First-principles data

When SrPtTe (P2<sub>1</sub>3) is calculated with the learned potential PET-MAD, at its own relaxed structure and not DFT's, the equilibrium volume predicted by a machine-learned interatomic potential is 28.15 Å³ per atom, the formation energy from a machine learning potential at its own optimized geometries is -1.126 eV/atom and the ML-potential decomposition energy (negative if stable, all structures relaxed with the same potential) is 274 meV atom⁻¹.
When PbSnF<sub>4</sub> (Pmmn) is calculated with r²SCAN+rVV10, the highest Γ-point phonon frequency without LO–TO splitting is 399 1/cm, the position of the strongest Raman peak between 120 and 400 cm⁻¹ is 121 1/cm, the dS/dΩ of the strongest Raman line within 120–400 cm⁻¹ is 127.7 10⁻⁹ per cm and steradian, the total Raman dS/dΩ (non-LO modes, 120–400 cm⁻¹) is 305.6 10⁻⁹ per cm and steradian and the integrated intensity of the strongest Raman peak between 120 and 400 cm⁻¹ relative to the whole spectrum is 35 %.
When Li2CP2 (I4/mmm) is calculated with DFT-PBEsol (remark: doubtful), the ε<sub>∞</sub> (isotropic average) is 8.884 and the direction-averaged n(0) is 2.981.
We ran DFT (r2SCAN) on ZrBeSi (Pnma) and found that its net magnetic moment μ is 0.00 μB/atom.